Task: estimate the HSE06 hybrid DFT result for Sr3FeCu2O6 in C2/m, monoclinic.
Answer: volume of the unit cell 321.3 Å³ and number of formula units Z 2

Q: What does PET-OMat-S (machine-learned potential) give for Y5RhPd4 in P4/mmm, tetragonal?
A: The volume of the unit cell (Z = 1) is 214.3 Å³ and the volume per atom is 21.43 Å³.

Q: What does r2SCAN meta-GGA give for Zr3Cu4Si2 in P-62m?
A: The volume of the unit cell (9 atoms) is 138.5 Å³.

Q: What does vdW-DF3-opt2 give for AlOCl in Pmmn, orthorhombic?
A: The volume of the unit cell is 89.04 Å³ and the number of formula units Z is 2.